Computed values

Ruddlesden-Popper Sr<sub>2</sub>TiO<sub>4</sub> (space group I4/mmm), Ti-on-Sr antisite defect (TiSr)
functional: DD-RSH-CAM
remark: further charges may be stable
transition level ε(+2/+1) measured from the VBM: 3.97 eV

Ta<sub>2</sub>FePd (space group P4/mmm)
functional: r²SCAN
ε<sub>2</sub>^inter(0.5 eV): 71
ε<sub>2</sub>^inter(0.75 eV): 64
ε<sub>2</sub>^inter(1 eV): 51
ε<sub>2</sub>^inter(1.25 eV): 44
ε<sub>2</sub>^inter(1.5 eV): 34
ε<sub>2</sub>^inter(2 eV): 18

Mg<sub>3</sub>Ni<sub>4</sub>P<sub>4</sub> (space group Immm)
functional: r²SCAN
volume per atom: 13 Å³ per atom

RbLaMgBr<sub>6</sub> (space group P-31c)
functional: r²SCAN+rVV10
calculated energy band gap: 4.5 eV

SrCa<sub>2</sub>Sn<sub>3</sub>Te<sub>6</sub> (space group C2/m)
functional: r²SCAN+rVV10
effective mass of electrons: 0.31 m_e

CeBi2O4Te (space group P4/mmm)
functional: r²SCAN+U
average interband ε₂ between 800 and 2500 nm: 3.2

LiRhSe<sub>2</sub> (space group R-3m)
functional: PBEsol
calculated energy band gap: 0.5 eV

Li<sub>4</sub>PoO<sub>4</sub> (space group Cmcm)
functional: r²SCAN
formation energy from the elements: -1.7 eV per atom

Rb<sub>2</sub>PdH<sub>6</sub> (space group Fm-3m), under biaxial strain of +0.5% in the (001) plane
functional: PBEsol0
volume per atom: 17 Å³ per atom

MnNi4Sn (space group C2/m), 119Sn Mössbauer spectrum
functional: r²SCAN
Sn Mössbauer shift δ (w.r.t. CaSnO<sub>3</sub> or SnO<sub>2</sub>): 1.37 mm/s
tin quadrupole splitting Δ: 0.48 mm/s
zz component of the Sn electric-field-gradient tensor in its principal axis system: 4.98 ×10²¹ V/m²
electric field gradient asymmetry η at the tin nucleus: 0.98

CoHPO<sub>4</sub>·H<sub>2</sub>O (space group R-3)
functional: HSE06
maximum absolute site-projected moment within Co spheres: 2.65 μ_B

Hf<sub>3</sub>TaPd<sub>2</sub> (space group P4mm)
functional: r²SCAN
remark: doubtful: two programs disagree under PBEsol
ρ<sub>0λ</sub> along c: 23.03 10⁻¹⁶ Ω m²

K4Np3S8 (space group R-3m)
functional: r²SCAN+rVV10 shifted to the HSE06 gap
static index of refraction (electronic only): 2.11
high-frequency dielectric constant ε<sub>∞</sub>: 4.43
refractive index at a wavelength of 589 nm: 2.23
long-wavelength birefringence: 0.184
birefringence at a wavelength of 589 nm: 0.265
photon energy hν at the 1 per micron onset of direct absorption: 2.60 eV

YHfIr (space group Pnma)
functional: r²SCAN
N(E<sub>F</sub>) with SOC: 0.77 per eV per atom
cohesive energy with SOC: 6.35 eV per atom

Mg(HSeO<sub>3</sub>)<sub>2</sub>·4H<sub>2</sub>O (space group C2/c)
functional: r²SCAN+rVV10
energy separation ΔE to the next valence band: 0.00 eV

Sr<sub>2</sub>Ni<sub>3</sub>AgAs<sub>4</sub> (space group P-4m2)
functional: r²SCAN
small-sphere absorption in water over the 400–700 nm range: 25 μm²/μm³
small-sphere absorption in water over the 700–1350 nm range: 6.9 μm²/μm³

C<sub>20</sub>H<sub>12</sub>CuN<sub>2</sub>O<sub>4</sub> (space group C2/c)
functional: r²SCAN+rVV10
elastic shear modulus: 6.1 GPa
modulus of elasticity: 16.8 GPa
Poisson's ratio σ: 0.38
theoretical density: 1.58 g/cm^3
bulk modulus B: 20.0 GPa
elastic anisotropy (universal index): 22

Cu<sub>3</sub>Au<sub>4</sub>Zn<sub>2</sub> (space group C2/m)
functional: r²SCAN
N(E<sub>F</sub>) with SOC: 0.25 per eV per atom

Ge<sub>4</sub>SbTe<sub>5</sub> (space group Immm)
functional: r²SCAN+rVV10
formation energy from the elements: 0.0 eV per atom

BaAu<sub>2</sub>P<sub>2</sub> (space group I4/mmm)
functional: PET-OMAD-S (machine-learned potential)
volume per atom: 20 Å³ per atom

Fe<sub>3</sub>GaGe<sub>2</sub> (space group P6/mmm)
functional: r²SCAN
volumetric expansion from zero-point vibrations relative to the static lattice: 0.55 % of volume
equilibrium volume at 300 K: 14.71 Å³ per atom
theoretical density at a temperature of 300 K: 7.20 g/cm^3
bulk modulus K<sub>0</sub> in the static approximation: 126 GPa
B(0 K): 123 GPa
B(300 K): 120 GPa

AlBN<sub>2</sub> (space group Pmc2<sub>1</sub>), under 4 GPa pressure
functional: PBEsol
lowest optical phonon frequency at Γ (imaginary shown as negative): 250.6 1/cm
orientation-averaged phonon thermal conductivity at 300 K: 89.16 W/m·K
direction-averaged lattice contribution to the thermal conductivity at 300 K with every element isotopically pure: 90.69 W/m·K

Sr<sub>4</sub>CaS<sub>5</sub>(100) surface (space group I4/mmm), thickness t = 6.3 Å
functional: PBEsol
surface EA: 2.5 eV

TiNb10 (space group C2/m)
functional: r²SCAN
n(Ti 3d) per atom summed over filled states: 2.7
occupied Ti 3d band center relative to the Fermi level: -1.23 eV
n(Nb 4d) per atom summed over filled states: 4.3
occupied Nb 4d band center relative to the Fermi level: -1.64 eV